{"formula": "B1 TiO", "xc": "WC", "unit-cell volume (8 atoms) [Å³]": 76.32, "volume per atom [Å³]": 9.540}
{"formula": "TiZr₃Ba₄O₁₂", "sg": "#123", "xc": "HSE06 hybrid DFT", "volume of the unit cell [Å³]": 284.4, "number of atoms in the cell": 20}